| Formula | Symmetry | System | Method | Result |
|---|---|---|---|---|
| Sr₂ScPO₆ | I4/mmm | lattice fixed to that of Sr₂ScSbO₆ | r2SCAN | lowest ω_opt(Γ) (< 0 if imaginary) -140.7 cm⁻¹; ⟨ε_∞⟩ 4.160; polarization-averaged long-wavelength refractive index 2.039; Δn (n_e − n_o) -0.004 |
| Cd3Hg2Se5 | R3m | +1% biaxial strain in the (10-10) plane, other dimensions held | r2SCAN | lowest ω_opt(Γ) (< 0 if imaginary) 17.97 cm⁻¹ |